First-principles data

pentatitanium trisilicide contact on zinc oxide (10$\bar{1}$0) by r2SCAN -> interfacial energy γ -0.22 J/m2
Ag on Ga2AsSb(110) by r2SCAN -> interfacial energy γ 0.717 J/m2
erbium contact on β-Ga$_{2}$O$_{3}$ ($\bar{2}$01) by r2SCAN -> interfacial energy γ -8.48 J/m2
ErGa$_{2}$ contact on silicon (100) by r2SCAN -> interfacial energy γ 0.79 J/m2
Ag$_{3}$Sn contact on gallium arsenide (110) by r2SCAN -> interfacial energy γ 0.84 J/m2
dicopper antimonide contact on gallium nitride (000$\bar{1}$) by r2SCAN -> interfacial energy γ 1.35 J/m2
scandium trialuminide contact on SiGe (110) by r2SCAN -> interfacial energy γ 0.62 J/m2
Ti3SiC2 on GaN(000-1) by r2SCAN -> interfacial energy γ -1.78 J/m2
NiSi on Si(001), with segregated As by r2SCAN -> interfacial energy γ 1.31 J/m2
PdCu3 on AlAs(001) by r2SCAN -> interfacial energy γ 0.63 J/m2
WNi$_{4}$ contact on zinc sulfide (110) by r2SCAN -> interfacial energy γ 1.40 J/m2
chromium monoboride contact on SiGe (110) by r2SCAN -> interfacial energy γ 1.76 J/m2